Bi1 K4 La3 S8 in R-3m was studied in r2SCAN+rVV10, where its electron density of states mass equals 1.4 m_e, its effective density of conduction states at 300 K equals 4.1e+19 per cm³, its distance to the next conduction band equals 0.00 eV, its hole mass equals 2.1 m_e, its hole density of states mass equals 8.1 m_e and its effective density of valence states at 300 K equals 5.8e+20 per cm³. Within r2SCAN meta-GGA, Sr2Pd3In6 in P-62m is found to have an electrons per atom (filled shells, Pd 4d) of 9.4, a band centre from the Fermi level (filled shells, Pd 4d) of -2.93 eV, an electrons per atom (filled shells, In 5s) of 1.2, a band centre from the Fermi level (filled shells, In 5s) of -5.35 eV, an electrons per atom (filled shells, In 5p) of 2.1 and a band centre from the Fermi level (filled shells, In 5p) of -2.66 eV. Co3 F8 Zn1 in C222 was studied in r2SCAN+U and HSE06, where its electronic permittivity equals 2.20, its ionic permittivity equals 2.60, its refractive index equals 1.48, its birefringence equals 0.069, its reflectance below the gap equals 0.038 and its electronic polarisability equals 10.7 Å³ per formula unit. Within r2SCAN meta-GGA, amorphous SiO2/HfO2 with a mixed-oxide dipole layer (75% Dy, 25% Ho) (remark: a learned potential made the glass) is found to have a threshold shift of -0.442 V, an added thickness of 2.50 Å and an energy per cation from its crystalline oxide of -0.047 eV. Within r2SCAN+U, a neutral Mn vacancy (V(Mn)) in F4 Mn1 in I4_1/a (Mn-rich) is found to have a formation energy of 13.09 eV. Within r2SCAN+rVV10, Sr2CaSb2 in P-3m1 is found to have a bulk modulus of 34 GPa. Within r2SCAN meta-GGA, H8 K3 Li1 Zn2 in P-3m1 is found to have a gap slope with pressure of -2.4 meV/GPa, a calculated gap slope with log volume of 0.05 eV, a calculated least direct gap slope with log volume of -2.80 eV and a hydrostatic bulk modulus of 22.3 GPa. ordered Mg0.75Zn0.25Se in P-43m was studied in AMSET without the carriers' screening of phonons (r2SCAN's bands fitted to HSE06's, with spin-orbit coupling), where its mobility of holes at 900 K by AMSET equals 3 cm²/(V s), its peak power factor with holes at 900 K by AMSET equals 9.3 μW/(cm K²), its Seebeck coefficient with 10¹⁹ holes per cm³ at 900 K by AMSET equals 530 μV/K, its peak figure of merit with holes at 900 K for an assumed lattice equals 0.57, its mobility of holes at 900 K by AMSET along the second-best axis equals 3 cm²/(V s) and its rate at which polar phonons scatter holes in the pure crystal at 900 K equals 380.3 per ps.